Calculated properties

| crystal | space group | theory | effective mass of electrons [m₀] |
|---|---|---|---|
| trigonal Pu2PoO6 | P-3m1, trigonal | DFT (r2SCAN) | 14.00 |